Y₃Co₂Sn₄ [P6̄] / PET-OMat-S (machine-learned potential) / volume of the conventional unit cell: 196.7 Å³ / number of atoms in the cell: 9
B₂AlN₃ [Imm2] / PBEsol / unit-cell volume (Z = 2): 86.97 Å³ / volume per atom: 7.247 Å³
half-Heusler MnNiSb / HSE06 / unit cell volume (12 atoms): 208.6 Å³
Cu4P6N12O [I-43m] / BEEF-vdW / conventional cell volume (46 atoms): 525.6 Å³
CsCaCl₃ [I4/mcm] / r2SCAN+rVV10 / conventional cell volume (Z = 4): 617.6 Å³
SrGeTeS₆ [P3̄1m] / r²SCAN / unit cell volume (Z = 2): 450.0 Å³
C₂₄H₃₄N₄NiS₄ [P1̄] / r2SCAN+rVV10 / volume of the conventional unit cell: 646.6 Å³ / number of atoms in the cell: 67 / volume per atom: 9.650 Å³
ZnO [I4/m] / r²SCAN / unit cell volume: 225.8 Å³ / number of formula units Z: 8 / volume per atom: 14.12 Å³